Simulation summary

Crystal; Space group; Case; Functional; Remark; Result
o-HfO2; Pca2_1, #29; F–vacancy defect pair (F_{O}–V_{Hf}); DFT-r2SCAN; "the host may rearrange around F_O–v_Hf(0); F_O–v_Hf can rearrange into a lower defect; the host may rearrange around v_Hf(-1); v_Hf can rearrange into a lower defect"; binding energy Eb for (F_{O}-V_{Hf})[0] formed from F_{O}[1+] + V_{Hf}[1-] (> 0 is attractive) 0.98 eV
AlN; -; Ge–Zr defect pair (Ge_{Al}–Zr_{Al}); DFT-HSE06; the host may rearrange around Ge_Al–Zr_Al(-2); binding energy Eb for (Ge_{Al}-Zr_{Al})[2-] formed from Ge_{Al}[1-] + Zr_{Al}[1-] (> 0 is attractive) 1.28 eV